Computed values

orthorhombic GaNaBr4 [Pnma]
functional: G0W0 from r²SCAN (with r²SCAN's spin-orbit coupling added)
calculated lowest direct G₀W₀ quasiparticle gap including SOC: 6.21 eV
smallest vertical gap minus band gap by single-shot GW including spin-orbit effects: 0.00 eV

HgMo2Te4 [P-3m1]
functional: G0W0 from r²SCAN (with r²SCAN's spin-orbit coupling added)
calculated lowest direct G₀W₀ quasiparticle gap including SOC: 1.16 eV
smallest vertical gap minus band gap by single-shot GW including spin-orbit effects: 0.14 eV